Computed values

AlCo$_3$Y$_2$Ge$_4$ (space group P$\bar{4}$m2) by DFT-r2SCAN → unscreened plasma frequency 3.93 eV, root mean square (RMS) electron velocity on the Fermi surface 4.56 ×10⁵ m/s, interconnect figure of merit ρλ 15.4 ×10⁻¹⁶ Ω m², plasma frequency along the direction where it is lowest 1.82 eV, largest intraband plasma frequency 4.64 eV, best-axis ρλ 11.1 ×10⁻¹⁶ Ω m²
Zr2Fe2Al (space group Cmmm) by DFT-r2SCAN → unscreened plasma frequency 3.92 eV, root mean square (RMS) electron velocity on the Fermi surface 4.35 ×10⁵ m/s, interconnect figure of merit ρλ 14.9 ×10⁻¹⁶ Ω m², plasma frequency along the direction where it is lowest 2.69 eV, largest intraband plasma frequency 4.75 eV, best-axis ρλ 10.1 ×10⁻¹⁶ Ω m²
SnLa$_6$Se$_3$S$_2$ (space group C2/m) by r2SCAN+rVV10 → unscreened plasma frequency 3.13 eV, root mean square (RMS) electron velocity on the Fermi surface 4.83 ×10⁵ m/s, interconnect figure of merit ρλ 25.7 ×10⁻¹⁶ Ω m², plasma frequency along the direction where it is lowest 2.79 eV, largest intraband plasma frequency 3.48 eV, best-axis ρλ 21.1 ×10⁻¹⁶ Ω m²
Al$_3$HfSc$_{12}$ (space group P4/mmm) by DFT-r2SCAN → unscreened plasma frequency 1.69 eV, root mean square (RMS) electron velocity on the Fermi surface 1.83 ×10⁵ m/s, interconnect figure of merit ρλ 35.0 ×10⁻¹⁶ Ω m², plasma frequency along the direction where it is lowest 1.37 eV, largest intraband plasma frequency 1.83 eV, best-axis ρλ 29.8 ×10⁻¹⁶ Ω m²